DFT results

Formula  Symmetry  Theory  Result
Hf2ZrMoN4  P3m1, trigonal  DFT (PBEsol)  volume of the unit cell 91.18 Å³; number of formula units Z 1
TeO2  P212121  HSEsol  cell volume V (Z = 4) 183.1 Å³
Mn3SiO4F2  Pnma, orthorhombic  r2SCAN+U  unit cell volume 483.2 Å³; number of formula units Z 4
FeSi-type RhSn  -  PET-OMat-S (machine-learned potential)  unit cell volume 140.9 Å³; number of atoms in the cell 8; volume per atom 17.61 Å³
ordered In0.5Ga0.5Te  I4cm, tetragonal  PET-MAD-S 1.6 (machine-learned potential)  conventional cell volume (16 atoms) 497.8 Å³; volume per atom 31.11 Å³
Ca2FeN2  Ibam, orthorhombic  r2SCAN meta-GGA  unit cell volume 280.8 Å³; number of formula units Z 4
Ru2GeGa  P4/mmm, tetragonal  r2SCAN meta-GGA  cell volume (4 atoms) 54.04 Å³
Ca2Cu(AsO4)2  C2/m, monoclinic  r2SCAN+U  cell volume 361.4 Å³; number of formula units Z 2; volume per atom 13.90 Å³
Sc3CoCu2Al3  P-62m, hexagonal  AM05  unit cell volume 143.7 Å³; number of formula units Z 1
Na2ZnPH  P21/m, monoclinic  r2SCAN meta-GGA  volume of the unit cell (10 atoms) 169.4 Å³
Dy3GaSe2  Immm, orthorhombic  r2SCAN meta-GGA  unit-cell volume 292.4 Å³; number of formula units Z 2
Be16Si16As16P15N  P1, triclinic  r2SCANh  volume of the conventional unit cell (64 atoms) 1109 Å³